First-principles data

1. Cs₄Au₂BiAs (Amm2): r2SCAN+rVV10 average volume of cesium atoms by Bader partitioning 39.4 Å3, average volume of gold atoms by Bader partitioning 34.2 Å3, average volume of bismuth atoms by Bader partitioning 47.3 Å3, average volume of arsenic atoms by Bader partitioning 37.7 Å3